r2SCAN+SOC run on Cd2Sn2SbP3 [C2] (remark: The undoped crystal's own electrons and holes change the coefficient by 10 μV/K or more up to 10¹⁸ per cm³ at 600 K and up to 10¹⁹ at 900 K, and the second set's often at heavier doping and lower temperature too. Those values, of which some even have their sign reversed, hang on the gap, and on giving electrons and holes the same relaxation time. r2SCAN usually makes a gap too narrow. HSE06 gives these bands a gap of 0.79 eV) finished: undoped Seebeck coefficient (300 K) = -543 μV/K, undoped Seebeck coefficient (600 K) = -270 μV/K, undoped Seebeck coefficient (900 K) = -172 μV/K
r2SCAN shifted to the HSE06 gap run on Be4H7F [Pmn21] finished: refractive index at 589 nm (along a) = 1.64, refractive index at 589 nm (along b) = 1.62, refractive index at 589 nm (along c) = 1.64